DFT results

- Pt5Y3 [Cmmm]: r²SCAN average volume per atom 19 Å^3/atom
- Cr2BaO5 [Pmmn], +1.5% uniaxial deformation along [001]: HSE average volume per atom 14 Å^3/atom
- WRh2Ga [I4/mmm]: MACE-MPA-0 (machine-learned potential) average volume per atom 14 Å^3/atom
- C9H8MgN2O6 [Cc]: r2SCAN+rVV10 average volume per atom 9 Å^3/atom
- YSI [Pmmn]: SevenNet-0+D3(BJ) (machine-learned potential) average volume per atom 33 Å^3/atom
- In3Al3P5Bi [Cm]: GGA-PBEsol average volume per atom 24 Å^3/atom
- C14H10ClN3Pt [C2/c]: r2SCAN+rVV10 average volume per atom 10 Å^3/atom
- FeIr [Pm-3m]: r²SCAN average volume per atom 13 Å^3/atom